Computed values

TaZn₃ [Pm3̄m] by DFT (r2SCAN) -> states at the Fermi level per eV per atom of its element (Ta 5d) 0.85, states at the Fermi level per eV per atom of its element (Zn 3d) 0.012
Zn₅Al [Cmmm] by DFT (r2SCAN) -> states at the Fermi level per eV per atom of its element (Zn 3d) 0.011, states at the Fermi level per eV per atom of its element (Al 3p) 0.36
Sc₄Ru₅Sn [P4/mmm] by DFT (r2SCAN) -> states at the Fermi level per eV per atom of its element (Sc 3d) 0.30, states at the Fermi level per eV per atom of its element (Ru 4d) 0.60, states at the Fermi level per eV per atom of its element (Sn 5s) 0.016, states at the Fermi level per eV per atom of its element (Sn 5p) 0.11
Pt4Cd3Al [P4/mmm] by DFT (r2SCAN) -> states at the Fermi level per eV per atom of its element (Pt 5d) 0.22, states at the Fermi level per eV per atom of its element (Cd 4d) 0.007, states at the Fermi level per eV per atom of its element (Al 3p) 0.23
ScPd6Tl [P4/mmm] by DFT (r2SCAN) -> states at the Fermi level per eV per atom of its element (Sc 3d) 0.21, states at the Fermi level per eV per atom of its element (Pd 4d) 0.56, states at the Fermi level per eV per atom of its element (Tl 6s) 0.11, states at the Fermi level per eV per atom of its element (Tl 6p) 0.11
Rh₂GaAl₈ [C2/m] by DFT (r2SCAN) -> states at the Fermi level per eV per atom of its element (Rh 4d) 0.20, states at the Fermi level per eV per atom of its element (Ga 4s) 0.028, states at the Fermi level per eV per atom of its element (Ga 4p) 0.25, states at the Fermi level per eV per atom of its element (Al 3p) 0.17
MgRh2Cu [C2/m] by DFT (r2SCAN) -> states at the Fermi level per eV per atom of its element (Rh 4d) 1.05, states at the Fermi level per eV per atom of its element (Cu 3d) 0.23
Sr₂IrPtZn₆ [Fm3̄m] by DFT (r2SCAN) -> states at the Fermi level per eV per atom of its element (Sr 4d) 0.35, states at the Fermi level per eV per atom of its element (Ir 5d) 0.11, states at the Fermi level per eV per atom of its element (Pt 5d) 0.082, states at the Fermi level per eV per atom of its element (Zn 3d) 0.004